Computed values

## TiS3 (P21/m)
PBE+D3(BJ) results
cell volume V (Z = 2): 142.1 Å³

## Zr3MnRu2 (P4/mmm)
r2SCAN meta-GGA results
cell volume V (6 atoms): 105.2 Å³

## YPd4As2 (P4_2/mnm)
r2SCAN meta-GGA results
cell volume V: 239.4 Å³
number of atoms in the cell: 14

## TaBe3B (Pm-3m)
r2SCAN meta-GGA results
cell volume V (Z = 1): 49.15 Å³

## WCo2Ni (I-4m2)
EAM (force field) results
unit-cell volume (8 atoms): 96.76 Å³

## Cd5HgTe6 (P31m)
r2SCAN+D3(BJ)-ATM results
cell volume: 417.7 Å³
number of atoms in the cell: 12
volume per atom: 34.81 Å³

## Ba3In2WO9 (P-3m1)
r2SCAN meta-GGA results
volume of the unit cell: 216.9 Å³
number of atoms in the cell: 15

## RuPdP (F-43m)
DFT-LDA results
cell volume V: 167.0 Å³
number of atoms in the cell: 12

## Y4Bi4AuRhSn6O28 (P1)
r2SCANh results
unit cell volume (44 atoms): 572.0 Å³

## BaZnAsF (P4/nmm)
HSE06 hybrid DFT results
unit cell volume (8 atoms): 173.1 Å³

## delafossite copper aluminum oxide (R-3m)
HSE06 hybrid DFT results
volume of the unit cell (hexagonal axes, 12 atoms): 119.5 Å³
volume per atom: 9.960 Å³

## arsenic triselenide (As2Se3) (C2/m)
PBE+D3(BJ) results
unit-cell volume (Z = 4): 458.1 Å³
volume per atom: 22.91 Å³